With DFT (PBEsol), we obtain for tetragonal Rh2CuAl [P4/mmm] a frequency of the lowest Γ-point optical mode (negative values denote imaginary frequencies) of 97.07 cm^-1, a coefficient of linear expansion at 300 K averaged over the three principal axes of 9.114 ×10⁻⁶ K⁻¹, a thermodynamic Grüneisen parameter γ_th at 300 K of 1.970, a heat capacity at constant pressure (300 K) of 95.08 J/(mol K) and a S_298.15 of 115.48 J/(mol K).
With DFT (PBEsol), we obtain for TiNiSi [F-43m] a frequency of the lowest Γ-point optical mode (negative values denote imaginary frequencies) of 305.5 cm^-1, a coefficient of linear expansion at 300 K averaged over the three principal axes of 7.105 ×10⁻⁶ K⁻¹, a thermodynamic Grüneisen parameter γ_th at 300 K of 1.427, a heat capacity at constant pressure (300 K) of 65.13 J/(mol K) and a S_298.15 of 63.87 J/(mol K).
With PET-OMAD-S (machine-learned potential), we obtain for Heusler TiCu2In [Fm-3m] a frequency of the lowest Γ-point optical mode (negative values denote imaginary frequencies) of 135.5 cm^-1, a coefficient of linear expansion at 300 K averaged over the three principal axes of 15.07 ×10⁻⁶ K⁻¹, a thermodynamic Grüneisen parameter γ_th at 300 K of 2.095, a heat capacity at constant pressure (300 K) of 97.72 J/(mol K) and a S_298.15 of 143.24 J/(mol K).
With PET-OMAD-S (machine-learned potential), we obtain for tetragonal germanium(IV) oxide (GeO2) [I41/amd] a frequency of the lowest Γ-point optical mode (negative values denote imaginary frequencies) of 191.3 cm^-1, a coefficient of linear expansion at 300 K averaged over the three principal axes of 4.935 ×10⁻⁶ K⁻¹, a thermodynamic Grüneisen parameter γ_th at 300 K of 0.930, a heat capacity at constant pressure (300 K) of 53.22 J/(mol K) and a S_298.15 of 47.61 J/(mol K). When GeO2 (amorphous) is measured, the linear thermal expansion coefficient is 7 10⁻⁶/K, the Grüneisen parameter is 0.2 (293 K) and the heat capacity is 52 J/(mol K) (293 K). When GeO2 (phase not stated) is measured, the standard entropy is 13.21 cal/(mol K) (298 K).